1. Ca2Ti5O12 (P-1): DFT-r2SCAN net moment 0.00 μB per formula unit